Simulation summary

- trigonal NaCa6Mn7Te14 in P-3: r2SCAN maximum local magnetic moment 4.54 μ_B, volume magnetization μ0M 0.35 T, absolute spin polarisation at the Fermi level 99 %, magnetic energy difference ΔE = E_other − EFM (lowest-energy other order) -11 meV per magnetic atom
- amorphous Si0.5La0.4Y0.1O1.25N0.33: r2SCAN (remark: a learned potential made the glass) formation energy -2.947 eV atom⁻¹